First-principles data

| formula | symmetry | theory | result | experiment |
|---|---|---|---|---|
| YAM (YAM) | - | r2SCAN | modulus of elasticity in shear 70.1 GPa; Young modulus 181 GPa; Poisson coefficient 0.29; density 4.51 g/cc; bulk modulus B 143 GPa; universal anisotropic index 0.07 | density 4.497 g/cm³ (ceramic, 99.5% dense, spark plasma sintered at 1800 C, Archimedes) |
| tetragonal Ti2ZnSb3 | P-4m2 | r2SCAN | modulus of elasticity in shear 59.7 GPa; Young modulus 148 GPa; Poisson coefficient 0.24; density 7.21 g/cc; bulk modulus B 93.5 GPa; universal anisotropic index 0.24 | - |
| orthorhombic Co3O2(BO3) | Pbam | r2SCAN+U | modulus of elasticity in shear 77 GPa; Young modulus 204 GPa | - |
| tetragonal Sc5Co4Ru | P4/mmm | r2SCAN | modulus of elasticity in shear 66.2 GPa; Young modulus 164 GPa; Poisson coefficient 0.24; density 5.94 g/cc; bulk modulus B 107 GPa; universal anisotropic index 0.20 | - |
| hexagonal Sc4P3Te | P63/mmc | r2SCAN | modulus of elasticity in shear 64.3 GPa; Young modulus 157 GPa; Poisson coefficient 0.22; density 4.10 g/cc; bulk modulus B 93.1 GPa; universal anisotropic index 0.11 | - |
| trigonal SrCrTeO6 | P312 | r2SCAN | modulus of elasticity in shear 46.9 GPa; Young modulus 123 GPa; Poisson coefficient 0.30; density 4.93 g/cc; bulk modulus B 95.1 GPa; universal anisotropic index 1.4 | - |
| rhombohedral La2Ge2Se | R-3m | r2SCAN+rVV10 | modulus of elasticity in shear 27.2 GPa; Young modulus 72.1 GPa; Poisson coefficient 0.33; density 6.49 g/cc; bulk modulus B 69.8 GPa; universal anisotropic index 3.6 | - |
| elpasolite Cs2KBiF6 | - | r2SCAN+rVV10 | modulus of elasticity in shear 16 GPa; Young modulus 43 GPa | - |